First-principles data

Calculations on holes in Rb2CaH4 (I4/mmm) with r2SCAN with spin–orbit coupling yield a Seebeck coefficient α for a doping density of 1e+18/cm³ at 600 K of 778 μV K⁻¹, a Seebeck coefficient α for a doping density of 1e+19/cm³ at 600 K of 579 μV K⁻¹, a Seebeck coefficient α for a doping density of 1e+20/cm³ at 600 K of 381 μV K⁻¹ and a Seebeck coefficient α for a doping density of 1e+21/cm³ at 600 K of 184 μV K⁻¹.